{"formula": "rhombohedral CuFe5(PO4)6", "sg": "R3, #146", "xc": "r²SCAN+U", "unit cell volume (hexagonal axes) [Å³]": 1272, "number of atoms in the cell": 108}
{"formula": "hexagonal LaPt3B2", "sg": "P6/mmm, #191", "xc": "r2SCAN meta-GGA", "conventional cell volume (6 atoms) [Å³]": 88.14, "volume per atom [Å³]": 14.69}
{"formula": "rock-salt LaS", "xc": "PET-OMat-S (machine-learned potential)", "volume of the unit cell (Z = 4) [Å³]": 203.2}
{"formula": "monoclinic InAlSe3", "sg": "C2/m, #12", "xc": "DFT (PBE)", "volume of the unit cell (20 atoms) [Å³]": 503.1}
{"formula": "tetragonal Mn2Ru4Al3In3", "sg": "I4/mmm, #139", "xc": "DFT (PBEsol)", "remark": "doubtful: two programs disagree under PBEsol", "cell volume V [Å³]": 356.4, "number of formula units Z": 2, "volume per atom [Å³]": 14.85}
{"formula": "tetragonal Pb2TiSnO6", "sg": "I4mm, #107", "xc": "r2SCAN meta-GGA", "volume of the conventional unit cell (Z = 2) [Å³]": 260.9}
{"formula": "trigonal Si5C", "sg": "P3m1, #156", "xc": "MEAM (force field)", "unit cell volume [Å³]": 101.2, "number of atoms in the cell": 6, "volume per atom [Å³]": 16.87}
{"formula": "WMoB4", "sg": "P-6m2", "xc": "r2SCAN meta-GGA", "cell volume [Å³]": 57.18, "number of formula units Z": 1}
{"formula": "tetragonal LiSbZr2O6", "sg": "P4/mmm, #123", "xc": "AM05", "cell volume V (10 atoms) [Å³]": 135.8}
{"formula": "orthorhombic HfGe2N4", "sg": "Pnma, #62", "xc": "r2SCAN meta-GGA", "conventional cell volume [Å³]": 333.8, "number of formula units Z": 4, "volume per atom [Å³]": 11.92}
{"formula": "orthorhombic Mg3HgS3Te", "sg": "Pmm2, #25", "xc": "SevenNet-0 (machine-learned potential)", "unit-cell volume [Å³]": 211.0, "number of formula units Z": 1}
{"formula": "hexagonal K3Bi", "sg": "P6_3/mmc, #194", "xc": "r²SCAN+rVV10", "volume of the unit cell [Å³]": 353.0, "number of formula units Z": 2, "volume per atom [Å³]": 44.12}
{"formula": "orthorhombic Co5PdNi6", "sg": "Cmmm, #65", "xc": "EAM (force field)", "volume of the conventional unit cell (Z = 2) [Å³]": 273.2, "volume per atom [Å³]": 11.39}
{"formula": "tetragonal Y4BiTe3", "sg": "I4/mmm, #139", "xc": "r²SCAN+rVV10", "unit-cell volume [Å³]": 471.4, "number of atoms in the cell": 16, "volume per atom [Å³]": 29.46}
{"formula": "monoclinic CuSbCl4", "sg": "C2/m, #12", "xc": "PET-OMat-S+D3(BJ) (machine-learned potential)", "conventional cell volume [Å³]": 294.2, "number of atoms in the cell": 12}
{"formula": "FrNaH2", "sg": "P4/nmm", "xc": "r2SCAN meta-GGA", "cell volume V [Å³]": 187.4, "number of atoms in the cell": 8}
{"formula": "pyrochlore Ca2Ta2O7", "xc": "r2SCAN meta-GGA", "volume of the conventional unit cell [Å³]": 1135, "number of formula units Z": 8}
{"formula": "Ti3NO3", "sg": "R-3m", "xc": "MACE-MPA-0 (machine-learned potential)", "unit cell volume (hexagonal axes, Z = 6) [Å³]": 462.5, "volume per atom [Å³]": 11.01}
{"formula": "MnPt5", "sg": "Cmmm", "xc": "DFT (PBEsol)", "unit cell volume [Å³]": 176.4, "number of formula units Z": 2, "volume per atom [Å³]": 14.70}
{"formula": "orthorhombic Ta3N5", "sg": "Imm2, #44", "xc": "r2SCAN meta-GGA", "unit cell volume (16 atoms) [Å³]": 184.5}
{"formula": "Zr3W", "sg": "Immm", "xc": "SevenNet-0 (machine-learned potential)", "unit-cell volume (8 atoms) [Å³]": 169.7}
{"formula": "hexagonal Ta4Cr3", "sg": "P6/mmm, #191", "xc": "HSE06 hybrid DFT", "unit cell volume (Z = 1) [Å³]": 106.7, "volume per atom [Å³]": 15.24}
{"formula": "monoclinic KO3Cl", "xc": "DFT (PBEsol)", "cell volume (10 atoms) [Å³]": 172.5, "volume per atom [Å³]": 17.25}
{"formula": "trigonal MgTa3Fe8", "sg": "P3m1, #156", "xc": "r2SCAN meta-GGA", "unit cell volume [Å³]": 161.2, "number of atoms in the cell": 12}